{"formula": "C17H13ClCuN4O4", "sg": "P-1", "xc": "r²SCAN+rVV10", "conventional cell volume [Å³]": 799.2, "number of formula units Z": 2}
{"formula": "Ni5Li", "sg": "P4/mmm", "xc": "HSEsol", "conventional cell volume [Å³]": 64.49, "number of formula units Z": 1, "volume per atom [Å³]": 10.75}
{"formula": "BaSr2Mg", "sg": "Fm-3m", "xc": "DFT (PBEsol)", "volume of the unit cell [Å³]": 677.8, "number of atoms in the cell": 16}
{"formula": "IrCoAl2", "sg": "Fm-3m", "xc": "DFT (PBE)", "cell volume [Å³]": 204.6, "number of formula units Z": 4, "volume per atom [Å³]": 12.79}
{"formula": "AuGaSnSe4", "sg": "I-4", "xc": "r2SCAN meta-GGA", "unit cell volume [Å³]": 373.7, "number of formula units Z": 2}
{"formula": "Rb2MgGeTe4", "sg": "C2", "xc": "r²SCAN+rVV10", "conventional cell volume [Å³]": 613.4, "number of atoms in the cell": 16, "volume per atom [Å³]": 38.34}
{"formula": "Ti3NbFe8Sn4", "sg": "Pm-3m", "xc": "r2SCAN meta-GGA", "unit cell volume [Å³]": 233.0, "number of formula units Z": 1}
{"formula": "MoCo3Ni4", "sg": "I4/mmm", "xc": "PET-OMat-S (machine-learned potential)", "cell volume [Å³]": 180.8, "number of formula units Z": 2, "volume per atom [Å³]": 11.30}
{"formula": "AuPd2", "sg": "Fm-3m", "xc": "HSE06 hybrid DFT", "cell volume [Å³]": 231.6, "number of atoms in the cell": 12, "volume per atom [Å³]": 19.30}
{"formula": "PbCdI4", "sg": "P2/m", "xc": "PBE+D3(BJ)", "unit cell volume [Å³]": 231.8, "number of formula units Z": 1}
{"formula": "Ta4WNi2Os", "sg": "P4mm", "xc": "DFT (PBE)", "unit cell volume [Å³]": 124.6, "number of atoms in the cell": 8}
{"formula": "MoPt3Si5", "sg": "P3m1", "xc": "r²SCAN+rVV10", "cell volume (Z = 1) [Å³]": 145.3, "volume per atom [Å³]": 16.15}
{"formula": "MgSnTe2", "sg": "R-3m", "xc": "BEEF-vdW", "unit cell volume (hexagonal axes, 24 atoms) [Å³]": 736.2}
{"formula": "Mn3Pt", "sg": "Pm-3n", "xc": "SevenNet-0 (machine-learned potential)", "remark": "not the ground state", "unit cell volume (Z = 2) [Å³]": 114.9}
{"formula": "Ca2GaSi", "sg": "Amm2", "xc": "SevenNet-0 (machine-learned potential)", "unit cell volume (8 atoms) [Å³]": 203.6}
{"formula": "Nb2Sn", "sg": "I4/mmm", "xc": "DFT (PBEsol)", "unit cell volume (Z = 2) [Å³]": 112.0}
{"formula": "MgCdSn2O6", "sg": "Pmc21", "xc": "SevenNet-0 (machine-learned potential)", "volume of the conventional unit cell [Å³]": 241.8, "number of atoms in the cell": 20, "volume per atom [Å³]": 12.09}
{"formula": "Mg2MoO5", "sg": "Cc", "xc": "r2SCAN meta-GGA", "conventional cell volume [Å³]": 356.2, "number of atoms in the cell": 32}
{"formula": "KV4O10", "sg": "Cmcm", "xc": "PBE0", "cell volume [Å³]": 804.0, "number of formula units Z": 4}
{"formula": "Hf2ReAl", "sg": "Fm-3m", "xc": "r2SCAN meta-GGA", "conventional cell volume (Z = 4) [Å³]": 288.3}
{"formula": "Sc2Mg3Zn3", "sg": "Pm", "xc": "r2SCAN meta-GGA", "unit cell volume [Å³]": 151.1, "number of formula units Z": 1}
{"formula": "Y2Sc2ZrP3", "sg": "I-4m2", "xc": "r²SCAN+rVV10", "unit cell volume [Å³]": 335.7, "number of atoms in the cell": 16}
{"formula": "HfNb3P4", "sg": "Pm-3m", "xc": "r²SCAN+rVV10+SOC", "conventional cell volume (Z = 1) [Å³]": 132.3}
{"formula": "LaPt4GaAl2", "sg": "R-3m", "xc": "r2SCAN meta-GGA", "unit cell volume (hexagonal axes) [Å³]": 427.7, "number of atoms in the cell": 24}